DFT results

crystal; symmetry; functional; log moment slope with log volume; hydrostatic bulk modulus [GPa]
double perovskite La2CoMnO6; P2_1/c; r²SCAN+U; 0.22; 164